DFT results

Calculations on Au3Sn2Ge3As6 [I-43m, #217] (start: HSE06) with GW (G0W0@HSE06) yield a calculated band gap of 0.3 eV. Calculations on VCr2AlB4 (001) [Pmmm, #47] (outermost layer half a plane of Al, subsurface Cr) with r2SCAN yield an outer atoms move out from slab middle (Al) of 0.00 Å. Calculations on BiInWSe5 [P-1, #2] with r2SCAN+rVV10 yield a volume of 25 Å³ per atom. Calculations on Ti4C2PSe [P-6m2] with r2SCAN+rVV10 yield a density of states within about 0.2 eV of the Fermi level of 0.391 states/eV per atom. With PBEsol, we obtain for ScB3N4 [Amm2, #38] (Imm2 ordering) (remark: doubtful: a label or description may not fit the structure that was computed) an extinction coefficient at 193 nm of 1.113. Calculations on CaMg2F6 [C2/m, #12] (calculated at 300 K) with r2SCAN yield a lattice thermal conductivity within one 100 nm grain (a) of 3.2 W/(m K), a lattice thermal conductivity within one 100 nm grain (b) of 5.2 W/(m K) and a lattice thermal conductivity within one 100 nm grain (c) of 3.3 W/(m K). With r2SCAN+rVV10, we obtain for NaAgBiBr5 [C2/c, #15] a mean Bader charge (Na) of 0.88 e, a mean Bader charge (Ag) of 0.51 e, a mean Bader charge (Bi) of 1.51 e and a mean Bader charge (Br) of -0.58 e. With r2SCAN with HSE06's shift, we obtain for amorphous Si63Al37 oxynitride with 54% N (remark: a learned potential made the glass) a calculated Tauc gap of 5.088 eV and a refractive index at 633 nm of 1.844. With r2SCAN with HSE06 band edges, we obtain for boron-site beryllium in Al7BN8 [Cm, #8] (Δμ at the growth limit of lowest defect ΔHf) (remark: further charges may be stable) a formation energy with Fermi level at valence band top (charge 0) of 0.09 eV and a formation energy with Fermi level at valence band top (charge -1) of 1.16 eV. Calculations on ZnMn(CO3)2 [R-3, #148] (calculated at 600 K) with r2SCAN+U yield a lattice thermal conductivity (a) of 3.0 W/(m K), a lattice thermal conductivity (b) of 3.0 W/(m K) and a lattice thermal conductivity (c) of 2.7 W/(m K). Calculations on Cs3TaSb8 [C2, #5] with r2SCAN+rVV10 yield a volume of 45 Å³ per atom. With r2SCAN, we obtain for Cs2KCd2Br7 [I4/mmm] a r2SCAN gap without the coupling of 2.15 eV. Calculations on RbAg2TaTe4 [Ama2] with r2SCAN+rVV10 yield a mean Bader charge (Rb) of 0.84 e, a mean Bader charge (Ag) of 0.03 e, a mean Bader charge (Ta) of 1.41 e and a mean Bader charge (Te) of -0.58 e. With HSE06, we obtain for BaAgMgF6 [C2/m] a calculated band gap of 3.0 eV. With r2SCAN+U, we obtain for Ni2Co3Te3O16 [Cm, #8] a bulk over shear modulus of 1.77, a longitudinal sound speed of 5.85 km/s, a transverse sound speed of 3.32 km/s, a mean sound speed of 3.69 km/s, a Debye temperature of 489 K and a minimum lattice thermal conductivity of 1.4 W/(m K). Calculations on a strontium vacancy in SrSi7P10 [P1, #1] (Δμ at the growth limit of lowest defect ΔHf) with r2SCAN with HSE06 band edges (remark: further charges may be stable) yield a formation energy with Fermi level in mid gap of 2.02 eV. Calculations on Nb3SBr7 [P3m1] with r2SCAN and r2SCAN+rVV10 (remark: signs depend on the cell's orientation) yield a Pockels coefficient (r33) of 25.1 pm/V, a Pockels coefficient (r51) of -3.34 pm/V, a Pockels coefficient (r13) of -2.26 pm/V and a Pockels coefficient (r22) of -0.15 pm/V. Calculations on antisite cadmium on the zinc sublattice in CdZn3Se4 [P-43m, #215] (Δμ at the growth limit of lowest defect ΔHf) with r2SCAN with HSE06 band edges yield a formation energy with Fermi level at valence band top (charge 0) of 0.04 eV. With r2SCAN, we obtain for glassy Al0.72La0.28O1.5 (remark: a learned potential made the glass) a static dielectric constant of 12.912. Calculations on Pb6Sb6S17 [P21212] with r2SCAN yield an energy of formation of -0.4 eV per atom. Calculations on Ta2Te [P4/nmm, #129] with HSE06+D3(BJ) yield a lowest optical phonon at the zone centre (negative if imaginary) of 37.53 cm⁻¹. Calculations on hole carriers in monoclinic Ca2Nb2O7 with r2SCAN with spin–orbit coupling (remark: The holes are so heavy that they may hop rather than move in bands, which the calculation assumes) yield a Seebeck coefficient at 600 K (doping 1e+18 per cm³) of 793 μV/K, a Seebeck coefficient at 600 K (doping 1e+19 per cm³) of 594 μV/K, a Seebeck coefficient at 600 K (doping 1e+20 per cm³) of 396 μV/K and a Seebeck coefficient at 600 K (doping 1e+21 per cm³) of 200 μV/K. Calculations on KMnF3 [I4/mcm] with r2SCAN+U yield an electron density of states mass of 0.52 m_e, an effective density of conduction states at 300 K of 9.5e+18 per cm³, a distance to the next conduction band of its spin of 1.52 eV, a hole mass of 12 m_e, a hole density of states mass of 28 m_e and an effective density of valence states at 300 K of 3.8e+21 per cm³. Calculations on a neutral cesium vacancy in CsSnS3 [P-1, #2] (at the Cs-rich extreme) with r2SCAN+rVV10 yield a unrelaxed formation energy of 4.55 eV and a change of net moment of 1 μB. With r2SCAN+rVV10, we obtain for cubic Na3Bi a mean Bader basin volume (Na) of 11.4 Å³ and a mean Bader basin volume (Bi) of 74.0 Å³. Calculations on Ba2Co(PO4)2 [P21/c, #14] with r2SCAN+U yield a largest spin moment within a sphere of 2.62 μB and a best other order less best altermagnet of -0.9 meV per magnetic atom. Calculations on orthorhombic CaBi2Ta2O9 with r2SCAN yield an electrons per atom (filled shells, Bi 6s) of 1.8, a band centre from the valence band top (filled shells, Bi 6s) of -7.75 eV, an electrons per atom (filled shells, Bi 6p) of 1.3, a band centre from the valence band top (filled shells, Bi 6p) of -3.14 eV, an electrons per atom (filled shells, Ta 5d) of 2.3 and a band centre from the valence band top (filled shells, Ta 5d) of -3.76 eV. With r2SCAN, we obtain for O-phase Ti2NbAl a mean interband ε2 from 800 to 2500 nm of 47. With r2SCAN+U, we obtain for Cu3WO6 [Pa-3, #205] a Neel temperature of 22 K, a mean field temperature of 70 K, a Curie Weiss temperature of -65 K, a magnon bandwidth of 39 meV and a fastest magnon speed of 5.3 km/s. With HSE06, we obtain for CuCNSe [R3m, #160] a mean electron mass of 0.45 electron masses. With HSE06, we obtain for HgAl2Se4 [Fd-3m] a calculated band gap of 1.4 eV. Calculations on CuFeCm2O6 [P21/c, #14] with r2SCAN+U yield a field gradient Vzz (Cu) of 0.51 ×10²¹ V/m², a field gradient's asymmetry (Cu) of 0.73, a quadrupole coupling size (Cu) of 2.73 MHz, a highest NQR line (Cu) of 1.48 MHz, a field gradient Vzz (Fe) of 1.00 ×10²¹ V/m² and a field gradient's asymmetry (Fe) of 0.81.